First-principles data

- Pd4PtCu in P2/m: DFT-r2SCAN unit-cell volume (6 atoms) 86.94 Å³
- ZrTiSi2 in P2_1/m: DFT-PBEsol unit-cell volume (8 atoms) 127.8 Å³
- TiTaC2 in R-3m: DFT-PBEsol unit-cell volume (hexagonal axes, Z = 3) 125.3 Å³
- InGaAl2P2As2 in Cm: DFT-r2SCAN unit-cell volume 365.6 Å³, number of formula units Z 2, volume per atom 22.85 Å³
- Hf2Cu2SnSiAs2 in P-4m2: HISS unit-cell volume 135.2 Å³, number of atoms in the cell 8
- Co2VO5 in C2/c: r2SCAN+U unit-cell volume (32 atoms) 380.2 Å³
- Be2Zn3S2Se3 in R3m: DFT-HSE06 unit-cell volume (hexagonal axes) 584.2 Å³, number of formula units Z 3
- Sc4ZrAg5 in P4/mmm: DFT-HSE06 unit-cell volume 202.4 Å³, number of formula units Z 1
- NbZnAl2 in I-4m2: DFT-r2SCAN unit-cell volume 124.8 Å³, number of atoms in the cell 8
- Ag4Cu5Al3 in P3m1: DFT-PBEsol unit-cell volume (12 atoms) 167.8 Å³, volume per atom 13.99 Å³
- BaY4Au5 in P4/mmm: DFT-r2SCAN unit-cell volume 244.6 Å³, number of atoms in the cell 10
- In6P5As in Pm: DFT-PBEsol unit-cell volume 310.0 Å³, number of atoms in the cell 12
- CdP2 in I4122: DFT-PBEsol unit-cell volume 260.5 Å³, number of formula units Z 4, volume per atom 21.71 Å³
- Pb3Se2Te in P-3m1: DFT-r2SCAN unit-cell volume (Z = 1) 187.1 Å³
- Na6Ca3Mn(CO3)6F2 in P1: r2SCAN+U unit-cell volume (Z = 1) 430.9 Å³, volume per atom 11.97 Å³
- Mo2Se in P-3m1: GFN1-xTB (tight binding) (remark: doubtful: it relaxed to a cell whose proportions differ from the given one's by over 8%) unit-cell volume (Z = 3) 232.8 Å³